Computed values

Calculations on delta-niobium dihydride (NbH2) with DFT-r2SCAN yield an energy above hull of 0.0 meV/atom, a cohesive energy of 3.97 eV/atom, a states at Fermi level of 0.31 per eV per atom, an unenhanced Sommerfeld coefficient of 2.19 mJ/(mol K²) and a density of 6.71 g/cm³. In the lab, it shows a cohesive energy of 4.13 eV per atom.
With DFT-r2SCAN, we obtain for Ag2Li3Cl6 [#12] an energy above hull of 49 meV/atom, a cohesive energy of 3.01 eV/atom, a states at Fermi level of 0.39 per eV per atom, an unenhanced Sommerfeld coefficient of 10.1 mJ/(mol K²) and a density of 3.37 g/cm³.
With DFT-r2SCAN, we obtain for MoPt5 [Cmmm] an energy above hull of 40 meV/atom, a cohesive energy of 5.88 eV/atom, a states at Fermi level of 0.96 per eV per atom, an unenhanced Sommerfeld coefficient of 13.56 mJ/(mol K²), a density of 19.41 g/cm³ and a formation energy with spin-orbit coupling of -0.196 eV/atom.
With DFT-r2SCAN, we obtain for NpCuAs2 [P4/nmm] an energy above hull of 11 meV/atom, a cohesive energy of 4.30 eV/atom, a states at Fermi level of 0.33 per eV per atom, an unenhanced Sommerfeld coefficient of 3.12 mJ/(mol K²), a density of 9.69 g/cm³ and a formation energy with spin-orbit coupling of -0.766 eV/atom.
With DFT-r2SCAN, we obtain for FeZr2Ge2 [#127] an energy above hull of 70 meV/atom, a cohesive energy of 5.41 eV/atom, a states at Fermi level of 0.32 per eV per atom, an unenhanced Sommerfeld coefficient of 3.75 mJ/(mol K²) and a density of 7.31 g/cm³.
With DFT-r2SCAN, we obtain for anti-ThCr2Si2-type BiLa2O2 an energy above hull of 0.0 meV/atom, a cohesive energy of 6.09 eV/atom, a states at Fermi level of 0.15 per eV per atom, an unenhanced Sommerfeld coefficient of 1.80 mJ/(mol K²), a density of 7.27 g/cm³ and a formation energy with spin-orbit coupling of -2.938 eV/atom.
Calculations on PtNaO3 [#148] with DFT-r2SCAN yield an energy above hull of 40 meV/atom, a cohesive energy of 4.01 eV/atom, a states at Fermi level of 0.08 per eV per atom, an unenhanced Sommerfeld coefficient of 0.90 mJ/(mol K²), a density of 7.04 g/cm³ and a formation energy with spin-orbit coupling of -0.979 eV/atom.
Calculations on BaPt2Sb2 [P21/m] with DFT-r2SCAN yield an energy above hull of 0.0 meV/atom, a cohesive energy of 4.60 eV/atom, a states at Fermi level of 0.54 per eV per atom, an unenhanced Sommerfeld coefficient of 6.30 mJ/(mol K²), a density of 10.52 g/cm³ and a formation energy with spin-orbit coupling of -0.868 eV/atom. In experiments on BaPt2Sb2 (monoclinic variant of CaBe2Ge2 type, C2/m), the Sommerfeld coefficient is 8.6 mJ/(mol K²) (polycrystal).
With DFT-r2SCAN, we obtain for CuBaSi2 [#59] an energy above hull of 70 meV/atom, a cohesive energy of 4.15 eV/atom, a states at Fermi level of 0.31 per eV per atom, an unenhanced Sommerfeld coefficient of 2.92 mJ/(mol K²) and a density of 4.89 g/cm³.
Calculations on AgZrHf2 [#123] with DFT-r2SCAN yield an energy above hull of 70 meV/atom, a cohesive energy of 5.34 eV/atom, a states at Fermi level of 0.72 per eV per atom, an unenhanced Sommerfeld coefficient of 6.80 mJ/(mol K²), a density of 10.95 g/cm³ and a formation energy with spin-orbit coupling of -0.017 eV/atom.
Calculations on RhFeScSi2 [#119] with DFT-r2SCAN yield an energy above hull of 64 meV/atom, a cohesive energy of 5.46 eV/atom, a states at Fermi level of 0.43 per eV per atom, an unenhanced Sommerfeld coefficient of 5.05 mJ/(mol K²) and a density of 5.84 g/cm³.
With DFT-r2SCAN, we obtain for Mn2CrGeN [#115] an energy above hull of 80 meV/atom, a cohesive energy of 4.10 eV/atom, a states at Fermi level of 0.32 per eV per atom, an unenhanced Sommerfeld coefficient of 3.75 mJ/(mol K²) and a density of 6.46 g/cm³.
With DFT-r2SCAN, we obtain for Au2Al2Sn [P63/mmc] an energy above hull of 9 meV/atom, a cohesive energy of 3.79 eV/atom, a states at Fermi level of 0.25 per eV per atom, an unenhanced Sommerfeld coefficient of 3.00 mJ/(mol K²), a density of 9.46 g/cm³ and a formation energy with spin-orbit coupling of -0.367 eV/atom.
Calculations on Pd2Te3 [#148] with DFT-r2SCAN yield an energy above hull of 21 meV/atom, a cohesive energy of 3.33 eV/atom, a states at Fermi level of 0.53 per eV per atom, an unenhanced Sommerfeld coefficient of 6.25 mJ/(mol K²), a density of 8.06 g/cm³ and a formation energy with spin-orbit coupling of -0.326 eV/atom.
With DFT-r2SCAN, we obtain for MgMn3Ru3P4 [P-6m2] an energy above hull of 21 meV/atom, a cohesive energy of 4.66 eV/atom, a states at Fermi level of 0.51 per eV per atom, an unenhanced Sommerfeld coefficient of 13.2 mJ/(mol K²) and a density of 6.88 g/cm³.
With DFT-r2SCAN, we obtain for Zn6Au5 [#71] an energy above hull of 16 meV/atom, a cohesive energy of 2.57 eV/atom, a states at Fermi level of 0.27 per eV per atom, an unenhanced Sommerfeld coefficient of 7.0 mJ/(mol K²), a density of 12.79 g/cm³ and a formation energy with spin-orbit coupling of -0.217 eV/atom.
Calculations on Zn5AgPt4 [#123] with DFT-r2SCAN yield an energy above hull of 21 meV/atom, a cohesive energy of 3.81 eV/atom, a states at Fermi level of 0.22 per eV per atom, an unenhanced Sommerfeld coefficient of 5.2 mJ/(mol K²), a density of 13.95 g/cm³ and a formation energy with spin-orbit coupling of -0.486 eV/atom.
With r²SCAN+rVV10, we obtain for Bi3Sr5Ba2P2 [#139] an energy above hull of 102 meV/atom, a cohesive energy of 3.53 eV/atom, a states at Fermi level of 0.36 per eV per atom, an unenhanced Sommerfeld coefficient of 10.2 mJ/(mol K²), a density of 4.90 g/cm³ and a formation energy with spin-orbit coupling of -1.120 eV/atom.
Calculations on Ti6NiP2 [P-62m] with DFT-r2SCAN yield an energy above hull of 24 meV/atom, a cohesive energy of 5.26 eV/atom, a states at Fermi level of 0.80 per eV per atom, an unenhanced Sommerfeld coefficient of 17.01 mJ/(mol K²) and a density of 5.11 g/cm³.
With DFT-r2SCAN, we obtain for BiAu2Ca5 [#140] an energy above hull of 19 meV/atom, a cohesive energy of 3.24 eV/atom, a states at Fermi level of 0.50 per eV per atom, an unenhanced Sommerfeld coefficient of 9.44 mJ/(mol K²), a density of 5.64 g/cm³ and a formation energy with spin-orbit coupling of -0.804 eV/atom.
Calculations on Cu3Li4KCl12 [#204] with DFT-r2SCAN yield an energy above hull of 45 meV/atom, a cohesive energy of 3.08 eV/atom, a states at Fermi level of 0.71 per eV per atom, an unenhanced Sommerfeld coefficient of 33.2 mJ/(mol K²) and a density of 2.80 g/cm³.
Calculations on CrTi8Ge2 [#71] with DFT-r2SCAN yield an energy above hull of 100 meV/atom, a cohesive energy of 4.70 eV/atom, a states at Fermi level of 0.57 per eV per atom, an unenhanced Sommerfeld coefficient of 14.9 mJ/(mol K²) and a density of 5.45 g/cm³.
With DFT-r2SCAN, we obtain for SnGaBa [#187] an energy above hull of 28 meV/atom, a cohesive energy of 3.36 eV/atom, a states at Fermi level of 0.44 per eV per atom, an unenhanced Sommerfeld coefficient of 3.15 mJ/(mol K²), a density of 5.67 g/cm³ and a formation energy with spin-orbit coupling of -0.646 eV/atom.
Calculations on Mn9NbZr2 [#166] with DFT-r2SCAN yield an energy above hull of 112 meV/atom, a cohesive energy of 3.89 eV/atom, a states at Fermi level of 0.74 per eV per atom, an unenhanced Sommerfeld coefficient of 21.0 mJ/(mol K²) and a density of 6.83 g/cm³.
With DFT-r2SCAN, we obtain for ScMgPdPt [P4mm] an energy above hull of 28 meV/atom, a cohesive energy of 4.87 eV/atom, a states at Fermi level of 0.44 per eV per atom, an unenhanced Sommerfeld coefficient of 4.12 mJ/(mol K²), a density of 9.17 g/cm³ and a formation energy with spin-orbit coupling of -0.972 eV/atom.
With DFT-r2SCAN, we obtain for Ga2Co3Ge2 [#71] an energy above hull of 57 meV/atom, a cohesive energy of 4.04 eV/atom, a states at Fermi level of 0.38 per eV per atom, an unenhanced Sommerfeld coefficient of 6.30 mJ/(mol K²) and a density of 8.43 g/cm³.
With DFT-r2SCAN, we obtain for Ir7Ru3 [#12] an energy above hull of 5 meV/atom, a cohesive energy of 6.91 eV/atom, a states at Fermi level of 0.83 per eV per atom, an unenhanced Sommerfeld coefficient of 19.5 mJ/(mol K²), a density of 19.58 g/cm³ and a formation energy with spin-orbit coupling of -0.047 eV/atom.
Calculations on Zr6P2N [#12] with DFT-r2SCAN yield an energy above hull of 27 meV/atom, a cohesive energy of 6.33 eV/atom, a states at Fermi level of 0.54 per eV per atom, an unenhanced Sommerfeld coefficient of 11.43 mJ/(mol K²) and a density of 6.43 g/cm³.
Calculations on Ir4Ru4Fe [#139] with DFT-r2SCAN yield an energy above hull of 83 meV/atom, a cohesive energy of 6.49 eV/atom, a states at Fermi level of 0.97 per eV per atom, an unenhanced Sommerfeld coefficient of 20.61 mJ/(mol K²), a density of 16.54 g/cm³ and a formation energy with spin-orbit coupling of -0.014 eV/atom.
With DFT-r2SCAN, we obtain for Sn3Au4Ba2Sb [#115] an energy above hull of 29 meV/atom, a cohesive energy of 3.65 eV/atom, a states at Fermi level of 0.45 per eV per atom, an unenhanced Sommerfeld coefficient of 10.5 mJ/(mol K²), a density of 9.64 g/cm³ and a formation energy with spin-orbit coupling of -0.647 eV/atom.
With DFT-r2SCAN, we obtain for Ti2Si3 [Fmmm] an energy above hull of 98 meV/atom, a cohesive energy of 5.22 eV/atom, a states at Fermi level of 0.21 per eV per atom, an unenhanced Sommerfeld coefficient of 2.50 mJ/(mol K²) and a density of 4.08 g/cm³.
Calculations on AlCu3Ni6 [#11] with DFT-r2SCAN yield an energy above hull of 68 meV/atom, a cohesive energy of 4.42 eV/atom, a states at Fermi level of 0.79 per eV per atom, an unenhanced Sommerfeld coefficient of 18.5 mJ/(mol K²) and a density of 8.63 g/cm³.